According to r2SCAN, hexagonal AcLi2Rh3 in P6/mmm (remark: the magnetic order is undecided) has a largest atomic magnetic moment of 0.34 Bohr magnetons, a μ_0M of 0.00 T, an absolute value of the spin polarization at E_F of 0.0 % and a ferromagnetic stabilization energy relative to the lowest competing magnetic order of -1 meV per magnetic atom.
According to r2SCAN, Mn3FeSb4 in P-3m1 has a largest atomic magnetic moment of 3.92 Bohr magnetons, a μ_0M of 0.97 T, an absolute value of the spin polarization at E_F of 40 % and a ferromagnetic stabilization energy relative to the lowest competing magnetic order of 47 meV per magnetic atom.